DFT results

- BeCd₅S₄Te₂ (P3m1): HSE06 V/N 27 Å^3/atom